DFT results

AlPSe4 (P-42c) / r2SCAN+rVV10 shifted to the HSE06 gap / computed onset above band gap: 0.50 eV / onset of direct absorption at 10 per μm: 3.08 eV / direct absorption at 589 nm: 0.00 per μm / efficiency of an ideal solar cell 0.5 μm thick by direct absorption: 4.9 %
ZnIn2TeSe3 (P1, triclinic) / r2SCAN+rVV10 shifted to the HSE06 gap / computed onset above band gap: 0.15 eV / onset of direct absorption at 10 per μm: 2.77 eV / direct absorption at 589 nm: 3.4 per μm / efficiency of an ideal solar cell 0.5 μm thick by direct absorption: 25.1 %
Na2TlPaTe4 (P2/m, monoclinic) / r2SCAN+rVV10 shifted to the HSE06 gap / computed onset above band gap: 0.60 eV / onset of direct absorption at 10 per μm: 2.06 eV / direct absorption at 589 nm: 11 per μm / efficiency of an ideal solar cell 0.5 μm thick by direct absorption: 16.9 %
ordered Sn0.8Ge0.2Se (I4, tetragonal) / r2SCAN+rVV10 shifted to the HSE06 gap / computed onset above band gap: 0.01 eV / onset of direct absorption at 10 per μm: 0.60 eV / direct absorption at 589 nm: 80 per μm / efficiency of an ideal solar cell 0.5 μm thick by direct absorption: 15.9 %
CuPdO3 (P-1, triclinic) / r2SCAN shifted to the HSE06 gap / computed onset above band gap: 0.12 eV / onset of direct absorption at 10 per μm: 2.58 eV / direct absorption at 589 nm: 0.00 per μm / efficiency of an ideal solar cell 0.5 μm thick by direct absorption: 11.7 %
CaB2Se6 (Cmce, orthorhombic) / r2SCAN+rVV10 shifted to the HSE06 gap / computed onset above band gap: 0.39 eV / onset of direct absorption at 10 per μm: 2.97 eV / direct absorption at 589 nm: 0.00 per μm / efficiency of an ideal solar cell 0.5 μm thick by direct absorption: 10.6 %
AgF2 (Cmce) / r2SCAN+rVV10 shifted to the HSE06 gap / computed onset above band gap: 0.12 eV / onset of direct absorption at 10 per μm: 2.76 eV / direct absorption at 589 nm: 0.00 per μm / efficiency of an ideal solar cell 0.5 μm thick by direct absorption: 7.6 %
K5USe5 (C2/m) / r2SCAN+rVV10 shifted to the HSE06 gap / computed onset above band gap: 0.04 eV / onset of direct absorption at 10 per μm: 2.23 eV / direct absorption at 589 nm: 3.0 per μm / efficiency of an ideal solar cell 0.5 μm thick by direct absorption: 20.9 %